First-principles data

Ni<sub>2</sub>CoRu (space group F-43m); SevenNet-l3i5 (machine-learned potential); cell volume (Z = 4): 184.8 Å³
NbSiC<sub>2</sub> (space group P3m1); PET-OMAD-S (machine-learned potential); cell volume: 194.9 Å³; number of atoms in the cell: 16; volume per atom: 12.18 Å³